formula, space group, method, remark, magnetic moment [μB per formula unit]
ilmenite-type MnNiO3, R-3, LDA, -, 1.00
tetragonal GaCuPt2, I4/mmm, r²SCAN, -, 0.00
Zn(OH)2, P212121, r2SCAN+rVV10, -, 0.00
tetragonal BiLaOSe2, P4/nmm, r2SCAN+D4, -, 0.00
tetragonal Cu8Co, I4/mmm, HISS, other calculations of this phase find no net moment, 1.92
Li2ZnTeS, P3m1, r²SCAN, -, 0.00
monoclinic C12H8CuN2O4, Cc, r2SCAN+rVV10, -, 0.00
trigonal Cd2K2Ge2O7, P-31m, PBE0, -, 0.00
orthorhombic FeBe2LiO4, I212121, r2SCAN+U, -, 0.00
Hf2B2O7, Pnma, HSE, -, 0.00
LiGdSiO4, P4122, r²SCAN, the magnetic order is undecided, 0.00
FeNiTi2O6, R3, r2SCAN+rVV10, another spin order may be lower, 6.0
rhombohedral PtCs4P2, R-3m, r2SCAN+rVV10, -, 0.00
monoclinic Ti2WCr3C6, C2/m, BEEF-vdW, another spin order may be lower, 4.90
triclinic TcNiCs2O6, P-1, r2SCAN+U, the magnetic order is undecided, 1.0
rhombohedral PdNiMn2Sb2, R3m, GGA-PBEsol, another spin order may be lower, 8.01
LiBa2P, P63/mmc, r²SCAN, -, 0.26
monoclinic Fe2SrO4, P21, r2SCAN+U, -, 0.00
YOI, P4/nmm, GGA-PBE, -, 0.00
monoclinic HgH10C6O2, P21/c, r2SCAN+rVV10, -, 0.00
RhVS4, P41, HSE06+D3, -, 0.00
trigonal GaSrSiH, P3m1, r2SCAN+rVV10, -, 0.00
orthorhombic BeZnCuSe3, C2221, GGA-PBE, -, 0.00
monoclinic Rh2Sr2Si, C2/c, r²SCAN, -, 0.00